Calculated properties

Calculations on Ba$_2$SnSe$_3$F$_2$ [Pnma] with r2SCAN yield a total magnetic moment of 0.00 μB per formula unit.

With r2SCAN+rVV10, we obtain for SO [R-3] a magnetic moment per formula unit of 0.00 μB.

Calculations on RbCo$_2$F$_5$ [Imma] with r2SCAN yield a M$_{tot}$ per f.u. of 0.00 μ_B.

With r2SCAN+rVV10, we obtain for CsPdTe$_2$ [C2/m] a magnetic moment of 0.00 μB per formula unit.